Computed values

According to PBEsol+SOC, Mn6InGa3Al2 (space group Cm, No. 8) (remark: another spin order may be lower) has a magnetic moment of 14.54 μB/formula unit.
At the r2SCAN meta-GGA level, Ti5Co (space group Cmcm, No. 63) shows a magnetic moment of 0.00 μB per formula unit.
According to r2SCAN meta-GGA, Mn3Co3Si2 (space group Pn-3m) has a magnetic moment per formula unit of 8.0 μB.
According to HSEsol, Mg14Cd6Zn14SnSe35 (space group Cm) has a magnetic moment of 0.00 μB per formula unit.
At the r2SCAN meta-GGA level, Be2CoO3 (space group Cc, No. 9) shows a total magnetic moment per formula unit of 0.00 μB.
According to HSE06 hybrid DFT, BaGdO3 (space group R-3c, No. 167) has a total spin moment of 6.0 μB per formula unit.
At the r2SCAN meta-GGA level, LuMnFeO4 (space group P2_1/m, No. 11) shows a magnetic moment of 0.00 μB per formula unit.
At the r2SCAN meta-GGA level, Hf6Zn6N (space group Fd-3m, No. 227) (remark: the magnetic order is undecided) shows a net magnetic moment of 1.31 μB per formula unit.
At the r2SCAN+rVV10 level, C4H12N2NiO6S2 (space group P2_1/c, No. 14) shows a total spin moment per formula unit of 2.00 μB.
At the r2SCAN meta-GGA level, ZrOsAs (space group F-43m, No. 216) shows a total magnetic moment per formula unit of 0.00 μB.
At the r2SCAN+rVV10 level, NaPdCrF6 (space group R3, No. 146) (remark: the magnetic order is undecided) shows a net magnetic moment per f.u. of 1.00 μ_B.
At the r2SCAN meta-GGA level, K4Na12Ba (space group P-6m2, No. 187) shows a magnetic moment of 0.00 μB/formula unit.
At the r2SCAN meta-GGA level, LaSc3Zn4 (space group P4/mmm, No. 123) shows a magnetic moment of 0.53 μB/formula unit.
At the PBEsol+SOC level, Ba2CuSeO6 (space group Fm-3m, No. 225) (remark: doubtful) shows a net moment of 0.00 μB/formula unit.
At the r2SCAN+rVV10 level, FeTaSe3 (space group P2_1/m, No. 11) shows a total spin moment of 0.00 μB/formula unit.
According to MS-PBEl, MnCoNiZn (space group F-43m) has a magnetic moment of 4.54 μB per formula unit.
At the r2SCAN meta-GGA level, Li2Ba3Pb5 (space group Immm, No. 71) shows a magnetic moment per formula unit of 0.00 μB.
At the HSE06 hybrid DFT level, Ga4C3 (space group R-3m) shows a total magnetic moment per formula unit of 0.00 μB.
According to r2SCAN meta-GGA, V5S9 (space group C2, No. 5) (remark: the magnetic order is undecided) has a net moment of 6.00 μB/formula unit.
At the r2SCAN meta-GGA level, NaFe5O8 (space group R3m, No. 160) shows a total spin moment per formula unit of 10.00 μB.
According to GGA-PBEsol, Fe4Pt4Pd2MnNi5 (space group P2/m, No. 10) (remark: another spin order may be lower) has a net magnetic moment of 21.48 μB per formula unit.
According to GGA-PBE, Bi2FeAlO6 (space group P4/mmm, No. 123) (remark: doubtful; another spin order may be lower) has a magnetic moment per formula unit of 2.36 μB.
At the WC level, CoRu (space group P4/mmm, No. 123) (remark: another spin order may be lower) shows a net magnetic moment of 0.71 μB/formula unit.
At the r2SCAN meta-GGA level, Ni12Cu4Zn6PbBi2 (space group P4/mmm, No. 123) shows a magnetic moment of 0.00 μB/formula unit.
At the DFT-LDA level, MnCr6Al6 (space group Immm) (remark: doubtful; another spin order may be lower) shows a total magnetic moment of 3.25 μB per formula unit.
At the r2SCAN meta-GGA level, Ca3GeO (space group P-62c, No. 190) shows a net magnetic moment of 0.00 μB per formula unit.
According to r2SCAN meta-GGA, NiRh2Ir2 (space group Immm, No. 71) has a magnetic moment of 0.42 μB per formula unit.
At the rVV10 level, TiBrI2 (space group Ama2, No. 40) (remark: doubtful: the k-mesh, or the interpolation on it, may be too coarse) shows a total magnetic moment per formula unit of 0.17 μB.
At the r2SCAN+U level, quadruple perovskite LaCu3Cr4O12 shows a magnetic moment per formula unit of 0.00 μB.
At the r2SCAN meta-GGA level, chromium(III) telluride (Cr2Te3) (space group P-31c, No. 163) shows a net magnetic moment per f.u. of 6.0 μ_B.
At the r2SCAN+rVV10 level, Ag2Ga2TeS3 (space group C2, No. 5) shows a net magnetic moment of 0.00 μB/formula unit.
According to DFT-LDA, CaCoF5 (space group C2/m, No. 12) has a total magnetic moment of 0.00 μB/formula unit.